Calculated properties

MnTe2 (P63/mmc)
functional: LDA
remark: not the ground state
unit cell volume: 146.8 Å³
number of formula units Z: 2
volume per atom: 24.46 Å³

Cr<sub>3</sub>MnGa<sub>2</sub> (P4mm, No. 99)
functional: r2SCAN
unit cell volume (Z = 1): 83.64 Å³